Simulation summary

| Compound | Space group | Case | Method | Surface energy γ [J/m²] | observed |
|---|---|---|---|---|---|
| VPaO5 | Pbcm | (100) face | r2SCAN+rVV10 | 1.0 | - |
| ZnAgMg4 | I422 | (110) face | r2SCAN meta-GGA | 0.8 | - |
| CaTi2O4-type Al2MgO4 | - | (100) face, outermost layer Al2MgO4, subsurface Al2MgO4 | r2SCAN meta-GGA | 2.5 | Al2MgO4 (spinel, Fd-3m): mean surface energy = 1.8 J/m² (surface enthalpy, derived indirectly, oxide melt solution calorimetry) |
| Mo3W4Ta4 | C2/m | (110) face, t_film = 8.9 Å | MACE-MPA-0 (machine-learned potential) | 3.2 | - |